DFT results

We ran RPBE on ordered CoGa$_{0.5}$Al$_{0.5}$ (space group P4/mmm, No. 123) ((110)-plane biaxial strain: -1%) and found that its mean atomic volume is 12 Å³/atom.

When Ag$_2$Sb$_4$Te$_3$ (space group P$\bar{3}$m1, No. 164) is calculated with r²SCAN, the mean atomic volume is 28 Å³/atom.